Compound & Symmetry & Case & Functional & Remark & Result \\
\hline
LaAuO & P4/nmm & holes & r2SCAN + SOC & The undoped crystal's own electrons and holes change the coefficient by 10 μV/K or more up to 10¹⁹ per cm³ at 600 K and up to 10²⁰ at 900 K, and the second set's often at heavier doping and lower temperature too. Those values, of which some even have their sign reversed, hang on the gap, and on giving electrons and holes the same relaxation time. r2SCAN usually makes a gap too narrow. HSE06 gives these bands a gap of 0.34 eV & peak thermoelectric power factor per relaxation time at room temperature 13 ×10¹⁰ W/(m K² s); peak thermoelectric power factor per relaxation time at 600 K 41 ×10¹⁰ W/(m K² s); peak thermoelectric power factor per relaxation time at 900 K 71 ×10¹⁰ W/(m K² s) \\
barium holmium silver selenide BaHoAgSe₃ & #63 & - & r2SCAN+rVV10 & - & m*_DOS (electrons) 0.70 m_0; effective conduction band density of states (300 K) 1.5e+19 cm⁻³; energy offset of the second conduction band from the first 0.34 eV; hole effective mass 0.63 m_0; m_h* (DOS) 0.68 m_0; valence band effective density of states N_v at room temperature 1.4e+19 cm⁻³ \\
BaCa4Co2N4 & P4/ncc & - & HSE06 & - & calculated bandgap 1.74 eV \\
CsHS₃ & #4 & - & r2SCAN+rVV10 & - & Bader partial charge averaged over Cs sites 0.82 e; Bader partial charge averaged over H sites 0.12 e; Bader partial charge averaged over S sites -0.32 e \\
NbRuSb half-Heusler & - & Ge-for-Sb substitution (Ge(Sb)), under the most favorable growth conditions for the defect & r2SCAN with HSE06 band edges & - & ΔE_f(q = 0) with the Fermi energy at the VBM 0.96 eV; ΔE_f(q = -1) with the Fermi energy at the VBM 0.97 eV \\
GdBi₂O₄Br & #123 & - & r²SCAN & - & mean Bader atomic volume of gadolinium 14.0 Å^3; mean Bader atomic volume of bismuth 20.3 Å^3; mean Bader atomic volume of oxygen 13.5 Å^3; mean Bader atomic volume of bromine 33.2 Å^3 \\
scandium gold nitride Sc₃AuN & #221 & - & r²SCAN & - & free-carrier plasma energy without interband screening 2.45 eV; lowest volume plasmon energy E_p 12.61 eV; solar absorptivity of the opaque material 56 %; visible transmittance T_vis at a film thickness of 10 nm 27 %; average imaginary part of the interband relative permittivity (800–2500 nm) 17 \\
bismuth nickelate & #14 & - & r²SCAN & - & formation energy per atom -1.14 eV/atom \\
VNi₂Ga/AlGaN₂(000-1) stack & - & - & r2SCAN with HSE06 band edges & this method failed its lab check & n-type Schottky barrier height 2.61 eV; p-type Schottky barrier height 1.57 eV \\
intermetallic NbCoRhIn & #216 & - & r²SCAN & - & bare plasma frequency ω_pl 1.05 eV; root mean square (RMS) electron velocity on the Fermi surface 2.14 ×10⁵ m/s; figure of merit ρ_0λ 99.3 ×10⁻¹⁶ Ω m²; transport spin polarization P_t 100 % \\
ScNiGa2 & Cmcm & - & r²SCAN & - & CIE L* 77; CIE 1976 a* coordinate -1; CIELAB b* (+ yellow, − blue) 6; CIELAB chroma C* 6 \\
K₂Au₃S₂I & #166 & - & r²SCAN & - & density 5.86 g/cm^3; formation energy ΔE_cp relative to the most competing phases 44 meV/atom; cohesive energy 3.17 eV/atom \\
intermetallic YCo(211) surface & #141 & - & r²SCAN & - & specific surface energy 1.45 J/m^2 \\
cesium mercury scandium chloride CsHgScCl₆ & #149 & - & r2SCAN+rVV10 & - & E_above_hull 59 meV/atom; cohesive energy 3.43 eV/atom; density 3.29 g/cm^3; spin-orbit-corrected formation energy per atom -1.911 eV/atom \\
InSbSSe₂ & #156 & - & rev-vdW-DF2 & - & formation energy per atom -0.43 eV/atom \\
AlBN₂ & #26 & - & PBEsol & - & lowest q = 0 optical phonon frequency ν_opt (minus sign if imaginary) 251.3 1/cm; orientation-averaged phonon thermal conductivity at room temperature 74.50 W/m-K; isotropic average of the lattice thermal conductivity tensor at room temperature in the absence of isotopic disorder 75.71 W/m-K \\